Computed values

crystal	space group	system	functional	work function [eV]
Mg3La3Pd2In	P-62m, hexagonal	(10-10) surface, 6.5 Å thick film	HSE06	2.6